First-principles data

[r2SCAN meta-GGA] Na2Sc2NpS6 (space group C2/m, No. 12): E above hull = 19 meV/atom, cohesive energy per atom = 4.90 eV atom⁻¹, theoretical density = 3.71 g/cm^3, formation energy with SOC = -1.962 eV atom⁻¹
[PBE0] ordered Hf0.5Zr0.5O2 (space group Pc, No. 7), (Si(Hf) + Mg(Hf)) complex, an ordered alloy: binding energy (positive if bound) for Mg(Hf)′′ + Si(Hf)× ⇌ (Mg(Hf)-Si(Hf))′′ = 0.63 eV
[r2SCAN meta-GGA] YCuAl4Ge2 (space group R-3m): compression modulus = 90 GPa
[r2SCAN meta-GGA] MgTi5Ir6 (space group Immm): average Mg Bader charge = 1.61 e, average Ti Bader charge = 1.57 e, average Ir Bader charge = -1.58 e